First-principles data

* Ca2ZrPt7P3 (I-4m2): r2SCAN E_hull 0.0 meV per atom, cohesive energy 5.72 eV/atom, D(EF) 0.33 per eV per atom, unrenormalized Sommerfeld coefficient γ0 10.0 mJ/(mol K²), density 12.06 g cm⁻³, E_form (SOC) -1.088 eV/atom
* Mg2PtZn (I-4m2): r2SCAN E_hull 64 meV per atom, cohesive energy 3.19 eV/atom, D(EF) 0.24 per eV per atom, unrenormalized Sommerfeld coefficient γ0 2.28 mJ/(mol K²), density 8.06 g cm⁻³, E_form (SOC) -0.534 eV/atom
* SrLa2MgN (P4/mmm): r²SCAN+rVV10 E_hull 91 meV per atom, cohesive energy 4.01 eV/atom, D(EF) 1.03 per eV per atom, unrenormalized Sommerfeld coefficient γ0 12.10 mJ/(mol K²), density 4.71 g cm⁻³
* Cu11La3 (Immm, no. 71): r2SCAN E_hull 22 meV per atom, cohesive energy 4.03 eV/atom, D(EF) 0.39 per eV per atom, unrenormalized Sommerfeld coefficient γ0 12.7 mJ/(mol K²), density 7.86 g cm⁻³
* Zr2Ni4InGa (P-3m1): r2SCAN E_hull 27 meV per atom, cohesive energy 4.90 eV/atom, D(EF) 0.61 per eV per atom, unrenormalized Sommerfeld coefficient γ0 11.60 mJ/(mol K²), density 8.24 g cm⁻³
* CaSi3Sr (Cmcm, no. 63): r2SCAN E_hull 25 meV per atom, cohesive energy 4.05 eV/atom, D(EF) 0.38 per eV per atom, unrenormalized Sommerfeld coefficient γ0 4.45 mJ/(mol K²), density 3.05 g cm⁻³
* Ag4Zn3 (P6/mmm, no. 191): r2SCAN E_hull 52 meV per atom, cohesive energy 2.26 eV/atom, D(EF) 0.36 per eV per atom, unrenormalized Sommerfeld coefficient γ0 5.88 mJ/(mol K²), density 9.26 g cm⁻³
* V3As2 (P4/m): r2SCAN E_hull 1 meV per atom, cohesive energy 4.56 eV/atom, D(EF) 0.43 per eV per atom, unrenormalized Sommerfeld coefficient γ0 5.10 mJ/(mol K²), density 6.67 g cm⁻³
* FeTa4W3 (Pmmm, no. 47): r2SCAN E_hull 42 meV per atom, cohesive energy 7.61 eV/atom, D(EF) 0.49 per eV per atom, unrenormalized Sommerfeld coefficient γ0 9.28 mJ/(mol K²), density 17 g cm⁻³, E_form (SOC) -0.061 eV/atom
* Mn3CrSe8 (R-3m): r²SCAN+rVV10 E_hull 3 meV per atom, cohesive energy 3.66 eV/atom, D(EF) 0.27 per eV per atom, unrenormalized Sommerfeld coefficient γ0 7.7 mJ/(mol K²), density 5.50 g cm⁻³
* In5Ni2Ti (I4/mmm, no. 139): r2SCAN E_hull 121 meV per atom, cohesive energy 3.37 eV/atom, D(EF) 0.35 per eV per atom, unrenormalized Sommerfeld coefficient γ0 6.64 mJ/(mol K²), density 8.50 g cm⁻³
* MgHf2TiN4 (Imma): r2SCAN E_hull 51 meV per atom, cohesive energy 6.55 eV/atom, D(EF) 0.27 per eV per atom, unrenormalized Sommerfeld coefficient γ0 5.04 mJ/(mol K²), density 9.34 g cm⁻³, E_form (SOC) -1.766 eV/atom
* Sc11Mg9Co4 (Cmmm): r2SCAN E_hull 61 meV per atom, cohesive energy 3.38 eV/atom, D(EF) 0.68 per eV per atom, unrenormalized Sommerfeld coefficient γ0 38.6 mJ/(mol K²), density 3.16 g cm⁻³
* Al3Mg4 (C2/m, no. 12): r2SCAN E_hull 49 meV per atom, cohesive energy 2.49 eV/atom, D(EF) 0.39 per eV per atom, unrenormalized Sommerfeld coefficient γ0 6.37 mJ/(mol K²), density 2.17 g cm⁻³ [expt.: Al3Mg4 (phase not stated): density = 2.15 g/cm³]
* AsNiO6Sr2 (Fm-3m, no. 225): r²SCAN+U E_hull 164 meV per atom, D(EF) 0.71 per eV per atom, unrenormalized Sommerfeld coefficient γ0 16.8 mJ/(mol K²), density 5.81 g cm⁻³
* MnPdZn2 (I4/mmm, no. 139): r2SCAN E_hull 0.0 meV per atom, cohesive energy 2.94 eV/atom, D(EF) 0.32 per eV per atom, unrenormalized Sommerfeld coefficient γ0 3.04 mJ/(mol K²), density 8.54 g cm⁻³
* Cu2InIr (P4/mmm, no. 123): r2SCAN E_hull 56 meV per atom, cohesive energy 4.38 eV/atom, D(EF) 0.28 per eV per atom, unrenormalized Sommerfeld coefficient γ0 2.64 mJ/(mol K²), density 12.62 g cm⁻³, E_form (SOC) -0.044 eV/atom
* AuMgPd2 (Fm-3m, no. 225): r2SCAN E_hull 40 meV per atom, cohesive energy 3.83 eV/atom, D(EF) 0.20 per eV per atom, unrenormalized Sommerfeld coefficient γ0 1.84 mJ/(mol K²), density 11.29 g cm⁻³, E_form (SOC) -0.504 eV/atom
* AgBaGa3 (I4mm, no. 107): r2SCAN E_hull 29 meV per atom, cohesive energy 3.09 eV/atom, D(EF) 0.39 per eV per atom, unrenormalized Sommerfeld coefficient γ0 4.65 mJ/(mol K²), density 6.57 g cm⁻³
* Ba5I5P (C2/m, no. 12): r²SCAN+rVV10 E_hull 32 meV per atom, cohesive energy 3.74 eV/atom, D(EF) 0.44 per eV per atom, unrenormalized Sommerfeld coefficient γ0 11.4 mJ/(mol K²), density 4.70 g cm⁻³, E_form (SOC) -1.734 eV/atom
* FeMn2Zn (Pmm2, no. 25): r2SCAN E_hull 69 meV per atom, cohesive energy 3.15 eV/atom, D(EF) 0.48 per eV per atom, unrenormalized Sommerfeld coefficient γ0 4.48 mJ/(mol K²), density 7.20 g cm⁻³
* CFe2SiY (Cmcm, no. 63): r2SCAN E_hull 0.0 meV per atom, cohesive energy 5.59 eV/atom, D(EF) 0.35 per eV per atom, unrenormalized Sommerfeld coefficient γ0 4.10 mJ/(mol K²), density 5.89 g cm⁻³
* Au5Ba7 (C2/m, no. 12): r2SCAN E_hull 14 meV per atom, cohesive energy 3.28 eV/atom, D(EF) 0.64 per eV per atom, unrenormalized Sommerfeld coefficient γ0 18.2 mJ/(mol K²), density 6.62 g cm⁻³, E_form (SOC) -0.659 eV/atom
* Hf4SnC3 (P63/mmc): r2SCAN E_hull 0.0 meV per atom, cohesive energy 7.43 eV/atom, D(EF) 0.27 per eV per atom, unrenormalized Sommerfeld coefficient γ0 5.12 mJ/(mol K²), density 12.09 g cm⁻³, E_form (SOC) -0.983 eV/atom
* Mn2Te6Tl3Zr (C2/m, no. 12): r²SCAN+rVV10 E_hull 19 meV per atom, cohesive energy 3.49 eV/atom, D(EF) 0.30 per eV per atom, unrenormalized Sommerfeld coefficient γ0 8.4 mJ/(mol K²), density 7.33 g cm⁻³, E_form (SOC) -0.548 eV/atom
* P3Ta (Imm2, no. 44): r2SCAN E_hull 55 meV per atom, cohesive energy 5.04 eV/atom, D(EF) 0.09 per eV per atom, unrenormalized Sommerfeld coefficient γ0 0.84 mJ/(mol K²), density 7.11 g cm⁻³, E_form (SOC) -0.506 eV/atom
* La2YFe9 (R-3m): r2SCAN E_hull 109 meV per atom, cohesive energy 4.40 eV/atom, D(EF) 0.75 per eV per atom, unrenormalized Sommerfeld coefficient γ0 21.1 mJ/(mol K²), density 7.32 g cm⁻³
* TiPd3Au (P-1): r2SCAN E_hull 62 meV per atom, cohesive energy 4.56 eV/atom, D(EF) 0.44 per eV per atom, unrenormalized Sommerfeld coefficient γ0 5.15 mJ/(mol K²), density 12.16 g cm⁻³, E_form (SOC) -0.484 eV/atom
* Rh3Ru3Ta2 (Pmmm, no. 47): r2SCAN E_hull 27 meV per atom, cohesive energy 6.82 eV/atom, D(EF) 0.89 per eV per atom, unrenormalized Sommerfeld coefficient γ0 16.72 mJ/(mol K²), density 13.98 g cm⁻³, E_form (SOC) -0.432 eV/atom
* AuPtZn2 (P4/mmm, no. 123): r2SCAN E_hull 15 meV per atom, cohesive energy 3.43 eV/atom, D(EF) 0.30 per eV per atom, unrenormalized Sommerfeld coefficient γ0 2.80 mJ/(mol K²), density 14.54 g cm⁻³, E_form (SOC) -0.405 eV/atom
* AgCa2Cu3P4 (P-4m2, no. 115): r2SCAN E_hull 98 meV per atom, cohesive energy 3.79 eV/atom, D(EF) 0.34 per eV per atom, unrenormalized Sommerfeld coefficient γ0 7.9 mJ/(mol K²), density 5.03 g cm⁻³
* FePdPtAu (P4mm): r2SCAN E_hull 43 meV per atom, cohesive energy 4.65 eV/atom, D(EF) 0.46 per eV per atom, unrenormalized Sommerfeld coefficient γ0 4.32 mJ/(mol K²), density 15.15 g cm⁻³, E_form (SOC) -0.174 eV/atom